Simulation summary

cubic K₈TiAs₄ (#227) by r2SCAN+rVV10 → vibrational free energy F_vib at T = 50 K 21 meV per atom, vibrational free energy F_vib at T = 100 K 15 meV per atom, vibrational free energy F_vib at T = 200 K -10 meV per atom, vibrational free energy F_vib at T = 298 K -48 meV per atom, vibrational free energy F_vib at T = 600 K -207 meV per atom, vibrational free energy F_vib at T = 1000 K -477 meV per atom
hexagonal BaCa₂In₆O₁₂ (#174) by r²SCAN → stiffness matrix element C11 234 GPa, stiffness matrix element C12 107 GPa, stiffness matrix element C13 94.5 GPa, stiffness matrix element C33 297 GPa, stiffness matrix element C44 59.6 GPa
Ca2Sb (I4/mmm), (001) surface, ending in Ca over Sb by r2SCAN+rVV10 → shift of the outer Ca atoms toward the vacuum, relative to the slab midplane -0.10 angstrom
Y2CuSb4 (P-4m2) by r2SCAN+rVV10 → absorptive part of the interband relative permittivity at 3 eV 14, absorptive part of the interband relative permittivity at 5 eV 8.1
double perovskite La₂ZnTiO₆, V(Ti), under the most favorable growth conditions for the defect by r2SCAN with HSE06 band edges → defect formation enthalpy with the Fermi energy at midgap 1.22 eV
monoclinic C₄H₂Cl₂N₄O₂ (#15) by r2SCAN+rVV10 → N 2p electron count per atom (filled states) 3.3, barycentre of the filled part of the N 2p band referenced to the valence band edge Ev -4.70 eV, Cl 3p electron count per atom (filled states) 5.0, barycentre of the filled part of the Cl 3p band referenced to the valence band edge Ev -2.78 eV
NaInP (C2/m), neutral Na vacancy, 36-atom cell by r²SCAN → mean outward displacement of first-shell atoms from the defect site 0.092 angstrom, greatest distance moved by any host atom 0.167 angstrom
orthorhombic CsPrZnSe₃ (#63) by HSE (remark: 4f levels left out) → calculated bandgap 2.87 eV
tetragonal K₅Na(S₂O₆)₂Cl₂ (#128) by HSE → calculated Eg^dir 7.12 eV, calculated band gap including spin-orbit coupling 7.09 eV
monoclinic Sr₂EuRuO₆ (#14) by HSE → calculated Eg^dir 2.52 eV
monoclinic LuBiO₃ (#15) by HSE → high-frequency dielectric constant 4.38, refractive index 2.09, double refraction 0.094, electronic zero-frequency reflectivity R(0) 0.125, clamped-ion polarisability 9.80 Å³ per formula unit
rhombohedral Al₃Sn(BO₃)₄ (#155) by r2SCAN and HSE06 (remark: signs depend on the cell's orientation) → piezo coefficient d11 -0.1 pC/N, piezo coefficient d14 -1.3 pC/N